First-principles data

| Formula | Symmetry | Method | Volume of the conventional unit cell [Å³] | Number of atoms in the cell |
|---|---|---|---|---|
| Ta4WCr | P4/mmm | PBEsol | 97.44 | 6 |